trigonal F6GeK2; HSE06 hybrid DFT; electronic permittivity: 1.99; refractive index: 1.41; birefringence: 0.011; reflectance below the gap: 0.029; electronic polarisability: 7.44 Å³ per formula unit [measured: refractive index = 1.383 (single crystal, at 589 nm, in the basal plane)]
rhombohedral MoO6V3 (R3); HSE06, on the structure from r²SCAN+U; electronic permittivity: 6.66
monoclinic Ga2Te5 (Cc); r²SCAN and r²SCAN+rVV10; electronic permittivity: 13.0; ionic permittivity: 24.8; refractive index: 3.61; birefringence: 1.054; reflectance below the gap: 0.321; electronic polarisability: 43.3 Å³ per formula unit
clinopyroxene O3SiZn; r2SCAN meta-GGA; electronic permittivity: 3.05; ionic permittivity: 5.17; refractive index: 1.75; birefringence: 0.050; reflectance below the gap: 0.074; electronic polarisability: 5.38 Å³ per formula unit [measured: O3SiZn (amorphous): refractive index = 1.65 (at 589 nm)]
Ba2CrNbS6 (C2/m); r²SCAN and HSE06; electronic permittivity: 8.93; ionic permittivity: 35.2; refractive index: 2.99; birefringence: 0.255; reflectance below the gap: 0.248; electronic polarisability: 40.0 Å³ per formula unit
monoclinic IO5Sm (C2/c); HSE06 hybrid DFT; electronic permittivity: 3.56; lowest optical vibration at Γ: 53 cm⁻¹; highest vibration at Γ, with the longitudinal shift: 936 cm⁻¹
orthorhombic B13C2Li (Imma); r2SCAN meta-GGA; electronic permittivity: 6.67; ionic permittivity: 6.24; refractive index: 2.58; birefringence: 0.102; reflectance below the gap: 0.195; electronic polarisability: 19.2 Å³ per formula unit
tetragonal CrO6Sr2Zr (I4/m); r²SCAN+U and HSE06; electronic permittivity: 4.96; ionic permittivity: 43.5; refractive index: 2.23; birefringence: 0.122; reflectance below the gap: 0.145; electronic polarisability: 17.0 Å³ per formula unit
monoclinic MgMnO6Si2 (C2/c); r²SCAN+U and HSE06; electronic permittivity: 2.79; ionic permittivity: 4.49; refractive index: 1.67; birefringence: 0.008; reflectance below the gap: 0.063; electronic polarisability: 10.2 Å³ per formula unit [measured: MgMnO6Si2 (kanoite, P21/c): refractive index = 1.715 (at 589 nm, least principal value, natural, Mn1.02Mg0.88Fe0.10)]
trigonal BiO6PdTe (P-31c); r²SCAN and HSE06; electronic permittivity: 5.83; ionic permittivity: 16.5; refractive index: 2.42; birefringence: 0.210; reflectance below the gap: 0.172; electronic polarisability: 17.8 Å³ per formula unit
tetragonal AlCo2SbTa2 (I-42d); r2SCAN meta-GGA; electronic permittivity: 19.5; ionic permittivity: 10.2; refractive index: 4.42; birefringence: 0.011; reflectance below the gap: 0.398; electronic polarisability: 20.2 Å³ per formula unit
B2P2O7F2 (R-3); r2SCAN meta-GGA; electronic permittivity: 2.34; lowest optical vibration at Γ: 118 cm⁻¹; highest vibration at Γ, with the longitudinal shift: 1338 cm⁻¹
rhombohedral DyNaS2 (R-3m); HSE06 hybrid DFT; electronic permittivity: 4.66; refractive index: 2.16; birefringence: 0.245; reflectance below the gap: 0.135; electronic polarisability: 11.8 Å³ per formula unit
tetragonal CaO4Ru (I41/amd); r²SCAN and HSE06; electronic permittivity: 3.54; ionic permittivity: 9.68; refractive index: 1.88; birefringence: 0.144; reflectance below the gap: 0.094; electronic polarisability: 9.68 Å³ per formula unit
triclinic MnO24P6Sb3 (P1); r²SCAN+U and HSE06; electronic permittivity: 2.79; ionic permittivity: 3.69; refractive index: 1.67; birefringence: 0.037; reflectance below the gap: 0.063; electronic polarisability: 39.5 Å³ per formula unit
tetragonal MgMoO6Sr2 (I4/m); HSE06 hybrid DFT; electronic permittivity: 4.16; refractive index: 2.04; birefringence: 0.007; reflectance below the gap: 0.117; electronic polarisability: 15.1 Å³ per formula unit
LaAgSnTe3 (P21/m); HSE06 hybrid DFT; electronic permittivity: 11.9; refractive index: 3.45; birefringence: 0.164; reflectance below the gap: 0.303; electronic polarisability: 35.4 Å³ per formula unit
orthorhombic CuPPtS2 (Cmc21); r2SCAN meta-GGA; electronic permittivity: 17.6; ionic permittivity: 1.88; refractive index: 4.19; birefringence: 0.208; reflectance below the gap: 0.378; electronic polarisability: 16.8 Å³ per formula unit
K2La2Ti3O10 (I4/mmm); r2SCAN meta-GGA; electronic permittivity: 4.59; refractive index: 2.14; birefringence: 0.158; reflectance below the gap: 0.132; electronic polarisability: 29.1 Å³ per formula unit; highest polar longitudinal frequency: 884 cm-1
cubic I6PtRb2 (Fm-3m); r²SCAN and r²SCAN+rVV10 (remark: has imaginary modes); electronic permittivity: 5.37; ionic permittivity: 3.22; refractive index: 2.32; birefringence: 0.000; reflectance below the gap: 0.158; electronic polarisability: 49.4 Å³ per formula unit
chalcopyrite ZnGeP2 (I-42d); r2SCAN meta-GGA; electronic permittivity: 10.56; lowest optical vibration at Γ: 102 cm⁻¹; highest vibration at Γ, with the longitudinal shift: 400 cm⁻¹; largest principal static permittivity: 12.37 [measured: electronic permittivity = 10.07 (chalcopyrite)]
trigonal Hf2S3Se (P-3m1); HSE06 hybrid DFT; electronic permittivity: 7.31; refractive index: 2.70; birefringence: 0.732; reflectance below the gap: 0.212; electronic polarisability: 22.5 Å³ per formula unit
orthorhombic BrIPb (Pnma); HSE06 hybrid DFT; electronic permittivity: 6.27; refractive index: 2.50; birefringence: 0.201; reflectance below the gap: 0.184; electronic polarisability: 15.3 Å³ per formula unit
LiBiTe2 (I41/amd); r2SCAN meta-GGA; electronic permittivity: 38.52
Mg5MnS6 (C2/m); HSE06 hybrid DFT; electronic permittivity: 5.24; refractive index: 2.29; birefringence: 0.002; reflectance below the gap: 0.154; electronic polarisability: 29.5 Å³ per formula unit
RbC4N5 (P21/c); r2SCAN meta-GGA; electronic permittivity: 2.40; ionic permittivity: 1.57; refractive index: 1.55; birefringence: 0.248; reflectance below the gap: 0.046; electronic polarisability: 13.1 Å³ per formula unit
Na2(NH3)3BC3N3 (Cmc21); HSE06 hybrid DFT; electronic permittivity: 2.51; refractive index: 1.58; birefringence: 0.084; reflectance below the gap: 0.051; electronic polarisability: 18.5 Å³ per formula unit
tetragonal F6FeMn2 (P42/mnm); r²SCAN+U and HSE06; electronic permittivity: 2.32; ionic permittivity: 5.00; refractive index: 1.52; birefringence: 0.021; reflectance below the gap: 0.043; electronic polarisability: 8.45 Å³ per formula unit
triclinic CrGaMn2O6 (P1); HSE06 hybrid DFT; electronic permittivity: 5.33; refractive index: 2.31; birefringence: 0.201; reflectance below the gap: 0.157; electronic polarisability: 14.1 Å³ per formula unit
LiSr2(CN2)I3 (Fd-3m); HSE06 hybrid DFT; electronic permittivity: 3.80; refractive index: 1.95; birefringence: 0.000; reflectance below the gap: 0.104; electronic polarisability: 26.0 Å³ per formula unit
monoclinic Mn3NbO8 (Cc); r²SCAN+U shifted to the HSE06 gap; electronic permittivity: 5.71; refractive index at 589 nm: 2.55; birefringence at long wavelengths: 0.168; birefringence at 589 nm: 0.190; onset of direct absorption at 1 per μm: 2.44 eV
orthorhombic Bi3CrO7 (C2221); HSE06 hybrid DFT; electronic permittivity: 13.5; refractive index: 3.68; birefringence: 0.697; reflectance below the gap: 0.328; electronic polarisability: 28.6 Å³ per formula unit